Simulation summary

thallium gadolinium silver telluride TlGdAgTe₃ [Cmcm], Mössbauer hyperfine parameters of 155Gd / r2SCAN+rVV10 / isomer shift δ at the Gd site referred to a source embedded in SmPd₃: 0.53 mm/s / Gd quadrupole coupling constant: 2.46 mm/s / V_zz(Gd): 5.59 ×10²¹ V/m² / asymmetry parameter of the electric field gradient at Gd: 0.58
gadolinium boride GdB₁₂ [Fm-3m], Mössbauer hyperfine parameters of 155Gd / r²SCAN / isomer shift δ at the Gd site referred to a source embedded in SmPd₃: 0.59 mm/s